DFT results

Calculations on C40 TaSi2 (space group P6422) with DFT-r2SCAN yield a rms displacement along one axis at 0 K (Ta) of 0.026 Å and a rms displacement along one axis at 0 K (Si) of 0.046 Å.
Calculations on Rb6MgS4 (space group P63mc) with r²SCAN+rVV10 shifted to the HSE06 gap yield a refractive index at long wavelengths of 1.83, an electronic permittivity of 3.36, a refractive index at 589 nm of 1.90, a birefringence at long wavelengths of 0.002, a birefringence at 589 nm of 0.003 and a Abbe number of 15.
With DFT-r2SCAN, we obtain for La2Y3Ag3 (space group Immm) a bulk modulus of 52 GPa.
Calculations on AgTe2O6 (space group P-31m) with DFT-r2SCAN yield a daylight through a 10 nm film of 87 %, a width of hyperbolic range of 0.55 eV and a mean interband ε2 from 800 to 2500 nm of 0.28.